r2SCAN run on RbHoO2 (space group R-3m, No. 166), temperature: 600 K finished: lattice heat conductivity = 3.8 W/(m·K), κL (isotopically pure) = 3.8 W/(m·K), lattice contribution to the thermal conductivity with 100 nm grains = 3.2 W/(m·K), lattice thermal diffusivity = 1.6 mm²/s, ρc_v = 2.38 MJ/(m³ K), anharmonic phonon linewidth as a percentage of phonon frequency (weighted by heat capacity) = 4.2
r²SCAN+rVV10 run on Ba2ScGaS5 (space group Cmc21, No. 36), temperature: 600 K finished: lattice heat conductivity = 1.4 W/(m·K), κL (isotopically pure) = 1.4 W/(m·K), lattice contribution to the thermal conductivity with 100 nm grains = 1.1 W/(m·K), lattice thermal diffusivity = 0.86 mm²/s, ρc_v = 1.63 MJ/(m³ K), anharmonic phonon linewidth as a percentage of phonon frequency (weighted by heat capacity) = 3.7
r2SCAN run on K3Eu(PO4)2 (space group P21/m, No. 11), temperature: 300 K finished: κph ∥ a = 0.91 W/(m·K), lattice thermal conductivity along [010] = 1.3 W/(m·K), κL along c = 1.2 W/(m·K)
r2SCAN run on AgCuHgSnS4 (space group I-4, No. 82), temperature: 300 K finished: κph ∥ a = 1.1 W/(m·K), lattice thermal conductivity along [010] = 1.1 W/(m·K), κL along c = 0.86 W/(m·K)
r²SCAN+U+rVV10 run on VCl3 (space group P-1, No. 2), temperature: 300 K finished: κph ∥ a = 6.0 W/(m·K), lattice thermal conductivity along [010] = 5.7 W/(m·K), κL along c = 2.2 W/(m·K)
r²SCAN+U run on Ca4FeO5 (space group C2/m), at 300 K finished: κph ∥ a = 7.0 W/(m·K), lattice thermal conductivity along [010] = 7.9 W/(m·K), κL along c = 7.0 W/(m·K)
r²SCAN+U run on CoSO4 (space group Pnma, No. 62), temperature: 600 K finished: lattice heat conductivity = 1.7 W/(m·K), κL (isotopically pure) = 1.7 W/(m·K), lattice contribution to the thermal conductivity with 100 nm grains = 1.6 W/(m·K), lattice thermal diffusivity = 0.55 mm²/s, ρc_v = 3.11 MJ/(m³ K), anharmonic phonon linewidth as a percentage of phonon frequency (weighted by heat capacity) = 6.0
r2SCAN run on Ba2AlTaO6 (space group R-3m, No. 166), temperature: 600 K finished: lattice heat conductivity = 2.7 W/(m·K), κL (isotopically pure) = 2.7 W/(m·K), lattice contribution to the thermal conductivity with 100 nm grains = 2.3 W/(m·K), lattice thermal diffusivity = 0.95 mm²/s, ρc_v = 2.87 MJ/(m³ K), anharmonic phonon linewidth as a percentage of phonon frequency (weighted by heat capacity) = 4.4
r²SCAN+U run on FePO4 (space group Cmcm, No. 63), temperature: 600 K finished: κph ∥ a = 5.2 W/(m·K), lattice thermal conductivity along [010] = 4.3 W/(m·K), κL along c = 3.6 W/(m·K)
r2SCAN run on Ag2FeSiS4 (space group Pc, No. 7), temperature: 300 K finished: lattice heat conductivity = 0.62 W/(m·K), κL (isotopically pure) = 0.62 W/(m·K), lattice contribution to the thermal conductivity with 100 nm grains = 0.49 W/(m·K), lattice thermal diffusivity = 0.35 mm²/s, ρc_v = 1.77 MJ/(m³ K), anharmonic phonon linewidth as a percentage of phonon frequency (weighted by heat capacity) = 4.4
r2SCAN run on FeSbSe (space group P21/c, No. 14), temperature: 300 K finished: lattice heat conductivity = 16 W/(m·K), κL (isotopically pure) = 16 W/(m·K), lattice contribution to the thermal conductivity with 100 nm grains = 7.9 W/(m·K), lattice thermal diffusivity = 7.4 mm²/s, ρc_v = 2.12 MJ/(m³ K), anharmonic phonon linewidth as a percentage of phonon frequency (weighted by heat capacity) = 0.39
r2SCAN run on Ba2CuTeO6 (space group I4/mmm, No. 139), temperature: 600 K finished: κph ∥ a = 2.3 W/(m·K), lattice thermal conductivity along [010] = 2.3 W/(m·K), κL along c = 1.2 W/(m·K)
r2SCAN run on SrRuO4 (space group I41/amd, No. 141), temperature: 300 K finished: κph ∥ a = 2.5 W/(m·K), lattice thermal conductivity along [010] = 2.5 W/(m·K), κL along c = 3.8 W/(m·K)
r²SCAN+rVV10 run on CdS (space group P63mc), at 300 K finished: lattice heat conductivity = 9.2 W/(m·K), κL (isotopically pure) = 9.6 W/(m·K), lattice contribution to the thermal conductivity with 100 nm grains = 4.7 W/(m·K), lattice thermal diffusivity = 6.0 mm²/s, ρc_v = 1.53 MJ/(m³ K), anharmonic phonon linewidth as a percentage of phonon frequency (weighted by heat capacity) = 0.91; vs experiment: CdS (hexagonal, P63mc): thermal conductivity = 15.9 W/(m K) (single crystal, 298 K)
r²SCAN+rVV10 run on RbSb2 (space group C2/m), at 600 K finished: lattice heat conductivity = 0.42 W/(m·K), κL (isotopically pure) = 0.42 W/(m·K), lattice contribution to the thermal conductivity with 100 nm grains = 0.38 W/(m·K), lattice thermal diffusivity = 0.41 mm²/s, ρc_v = 1.03 MJ/(m³ K), anharmonic phonon linewidth as a percentage of phonon frequency (weighted by heat capacity) = 6.9
r2SCAN run on Zn2TeS (space group Cm), at 300 K finished: lattice heat conductivity = 11 W/(m·K), κL (isotopically pure) = 11 W/(m·K), lattice contribution to the thermal conductivity with 100 nm grains = 4.6 W/(m·K), lattice thermal diffusivity = 6.6 mm²/s, ρc_v = 1.64 MJ/(m³ K), anharmonic phonon linewidth as a percentage of phonon frequency (weighted by heat capacity) = 1.7
r²SCAN+rVV10 run on ZrNCl (space group R-3m), at 300 K finished: κph ∥ a = 20 W/(m·K), lattice thermal conductivity along [010] = 20 W/(m·K), κL along c = 1.9 W/(m·K)
r²SCAN+rVV10 run on SrAg2SnSeS3 (space group P1), at 300 K finished: κph ∥ a = 0.52 W/(m·K), lattice thermal conductivity along [010] = 0.53 W/(m·K), κL along c = 0.59 W/(m·K)
r2SCAN run on Bi2MoO6 (space group Pca21, No. 29), temperature: 300 K finished: κph ∥ a = 1.8 W/(m·K), lattice thermal conductivity along [010] = 1.1 W/(m·K), κL along c = 2.1 W/(m·K)
r²SCAN+rVV10 run on SrCaMgBi2 (space group Cmc21, No. 36), temperature: 600 K finished: lattice heat conductivity = 0.76 W/(m·K), κL (isotopically pure) = 0.76 W/(m·K), lattice contribution to the thermal conductivity with 100 nm grains = 0.60 W/(m·K), lattice thermal diffusivity = 0.60 mm²/s, ρc_v = 1.26 MJ/(m³ K), anharmonic phonon linewidth as a percentage of phonon frequency (weighted by heat capacity) = 5.1
r²SCAN+U run on SrCaMnGaO5 (space group C2, No. 5), temperature: 300 K finished: lattice heat conductivity = 3.6 W/(m·K), κL (isotopically pure) = 3.6 W/(m·K), lattice contribution to the thermal conductivity with 100 nm grains = 2.7 W/(m·K), lattice thermal diffusivity = 1.4 mm²/s, ρc_v = 2.60 MJ/(m³ K), anharmonic phonon linewidth as a percentage of phonon frequency (weighted by heat capacity) = 2.6
r2SCAN run on Zn3BeO4 (space group I-42m, No. 121), temperature: 600 K finished: lattice heat conductivity = 9.6 W/(m·K), κL (isotopically pure) = 9.9 W/(m·K), lattice contribution to the thermal conductivity with 100 nm grains = 6.0 W/(m·K), lattice thermal diffusivity = 2.6 mm²/s, ρc_v = 3.68 MJ/(m³ K), anharmonic phonon linewidth as a percentage of phonon frequency (weighted by heat capacity) = 2.3
r²SCAN+rVV10 run on Ba2SrGa2As4 (space group C2/m, No. 12), temperature: 300 K finished: lattice heat conductivity = 1.9 W/(m·K), κL (isotopically pure) = 1.9 W/(m·K), lattice contribution to the thermal conductivity with 100 nm grains = 1.4 W/(m·K), lattice thermal diffusivity = 1.3 mm²/s, ρc_v = 1.44 MJ/(m³ K), anharmonic phonon linewidth as a percentage of phonon frequency (weighted by heat capacity) = 1.8
r²SCAN+rVV10 run on BeCdSn2As4 (space group I-4), at 600 K finished: lattice heat conductivity = 5.2 W/(m·K), κL (isotopically pure) = 5.3 W/(m·K), lattice contribution to the thermal conductivity with 100 nm grains = 2.8 W/(m·K), lattice thermal diffusivity = 3.2 mm²/s, ρc_v = 1.63 MJ/(m³ K), anharmonic phonon linewidth as a percentage of phonon frequency (weighted by heat capacity) = 1.7